DFT results

PBEsol gives monoclinic Pt₂Si₃Ge in Pm a unit-cell volume of 96.93 Å³, a number of formula units Z of 1 and a volume per atom of 16.16 Å³.
r2SCAN+D3(BJ) gives monoclinic W₄SnS₁₀ in Cm a volume of the conventional unit cell of 571.2 Å³ and a number of formula units Z of 2.
PBEsol predicts that orthorhombic perovskite KNbO₃ has a unit cell volume (Z = 2) of 128.3 Å³.
r²SCAN gives rhombohedral perovskite PrAlO₃ a cell volume (hexagonal axes) of 322.5 Å³, a number of formula units Z of 6 and a volume per atom of 10.75 Å³.
r2SCAN+rVV10 predicts that hexagonal U₃ZrSb₅ in P6₃/mcm has a volume of the unit cell of 468.4 Å³ and a number of atoms in the cell of 18.
r²SCAN predicts that perovskite-type YRh₃B has a volume of the unit cell of 72.80 Å³, a number of formula units Z of 1 and a volume per atom of 14.56 Å³.
SevenNet-0 (machine-learned potential) predicts that orthorhombic HfZr₃O₈ in Pmm2 has a cell volume of 139.5 Å³, a number of formula units Z of 1 and a volume per atom of 11.62 Å³.
LDA gives NbMo2 in Fd-3m a unit-cell volume (Z = 8) of 396.2 Å³.
r²SCAN predicts that hexagonal MgHfZn₄ in P6/mmm has a conventional cell volume (Z = 1) of 99.18 Å³.
PBEsol gives rhombohedral Na₂TaNbS₆ in R3 a unit-cell volume (hexagonal axes, 30 atoms) of 628.3 Å³.
SevenNet-l3i5 (machine-learned potential) gives V2N in I41/amd a cell volume of 125.9 Å³ and a number of atoms in the cell of 12.
r²SCAN predicts that trigonal Pb₃MgTa₂O₉ in P3̄m1 has a volume of the unit cell of 195.9 Å³ and a number of atoms in the cell of 15.
rVV10 predicts that hexagonal NbWS₄ in P6̄m2 has a volume of the conventional unit cell of 115.8 Å³ and a number of atoms in the cell of 6.
HSE06 gives Cr3Ge in Pm-3n a unit cell volume of 92.04 Å³ and a number of atoms in the cell of 8.
PBEsol predicts that trigonal Sc₃TaSn₂ in P3̄m1 has a conventional cell volume (6 atoms) of 123.2 Å³ and a volume per atom of 20.54 Å³.
PBEsol gives hexagonal SrCuP in P6₃/mmc a unit cell volume (6 atoms) of 120.4 Å³.
r²SCAN predicts that monoclinic YCo₄In₆ in C2 has a unit-cell volume of 431.9 Å³ and a number of formula units Z of 2.
PET-OMAD-S (machine-learned potential) gives orthorhombic MgCdHg₂Te₄ in Pmm2 a cell volume of 273.5 Å³ and a number of formula units Z of 1.
PBEsol predicts that Pt2NiSi in Fmmm has a unit-cell volume of 419.6 Å³ and a number of atoms in the cell of 32.
rVV10 predicts that monoclinic Sn₃Se₂I₂ in C2/m has a conventional cell volume (Z = 2) of 492.8 Å³.
r2SCAN+rVV10 gives rhombohedral Y₇O₇Te₂Cl₂F in R3m a conventional cell volume (hexagonal axes, Z = 3) of 1026 Å³.
PBEsol predicts that AlGaSbBi in I212121 has a volume of the conventional unit cell of 485.3 Å³, a number of atoms in the cell of 16 and a volume per atom of 30.33 Å³.
r²SCAN predicts that monoclinic SrPt₄Sb₆ in C2/c has a unit cell volume (Z = 4) of 1081 Å³.
r²SCAN predicts that tetragonal HfCuGe in I4/mmm has a unit-cell volume of 190.1 Å³ and a number of formula units Z of 4.
PBEsol+D3 predicts that wurtzite ZnTe in P6₃mc has a unit cell volume (Z = 2) of 112.4 Å³.
r²SCAN gives monoclinic Sr₃RuO₆ in P2₁/c a volume of the unit cell (Z = 2) of 291.0 Å³ and a volume per atom of 14.55 Å³.
r²SCAN gives rhombohedral Li₃Ge in R3̄m a conventional cell volume (hexagonal axes) of 719.0 Å³, a number of atoms in the cell of 48 and a volume per atom of 14.98 Å³.
LDA gives NbOBr2 in C2 a volume of the conventional unit cell (16 atoms) of 348.9 Å³.
LDA gives tetradymite-type Sb₂SeTe₂ a volume of the conventional unit cell (hexagonal axes, Z = 3) of 430.5 Å³.
r²SCAN gives orthorhombic NbRuB in Pmma a unit cell volume (Z = 6) of 218.9 Å³.
r²SCAN gives rhombohedral ZnTe₆O₁₃ in R3̄ a volume of the unit cell (hexagonal axes) of 1726 Å³ and a number of atoms in the cell of 120.
r2SCAN+D3(BJ) predicts that monoclinic Sr₂P₂O₇ in C2/m has a unit cell volume (Z = 2) of 320.7 Å³ and a volume per atom of 14.58 Å³.